Li2 Rh1 in P6/mmm, No. 191 was studied in PBEsol with the coupling to phonons, where its linear specific heat coefficient equals 3.31 mJ/(mol K²).